First-principles data

Q: What does optB88-vdW give for Ga2MgSrZn [I-4m2]?
A: The unit-cell volume is 221.3 Å³ and the number of atoms in the cell is 10.

Task: estimate the r2SCAN+U result for NiO4TcZn [Imm2].
Answer: volume of the conventional unit cell 301.0 Å³ and number of formula units Z 4

Task: estimate the DFT-PBEsol result for BeK3P2Rb [R3m].
Answer: volume of the unit cell (hexagonal axes, 21 atoms) 675.7 Å³

Task: estimate the DFT-PBEsol result for ordered In0.5Ga0.5Bi [P3m1].
Answer: conventional cell volume 139.2 Å³, number of atoms in the cell 4 and volume per atom 34.81 Å³

Task: estimate the DFT (r2SCAN) result for TiGe2SiO8 [Pmmn].
Answer: unit cell volume (Z = 2) 221.6 Å³

Q: What does DFT (r2SCAN) give for C3Hf2N11Si8SmYb [P1]?
A: The unit cell volume is 293.3 Å³ and the number of formula units Z is 1.

Q: What does hybrid DFT (HSE06) give for CuGaMgPt [F-43m]?
A: The volume of the unit cell (16 atoms) is 234.6 Å³ and the volume per atom is 14.66 Å³.

Task: estimate the hybrid DFT (HSE06) result for F6LuNa3 [R3].
Answer: volume of the conventional unit cell (hexagonal axes, 30 atoms) 437.5 Å³

Q: What does optB88-vdW give for O6Pb2SnTi [Pmm2]?
A: The volume of the conventional unit cell (10 atoms) is 138.5 Å³.

Q: What does r2SCAN+SOC give for C4MoTi4V3 [R3m]?
A: The volume of the conventional unit cell (hexagonal axes) is 437.6 Å³, the number of formula units Z is 3 and the volume per atom is 12.16 Å³.

Task: estimate the DFT (r2SCAN) result for AlNiSi [P-62m].
Answer: cell volume 114.4 Å³ and number of formula units Z 3

Task: estimate the DFT-PBE result for CrLiO2 [C2/m].
Answer: unit cell volume 70.66 Å³, number of formula units Z 2 and volume per atom 8.832 Å³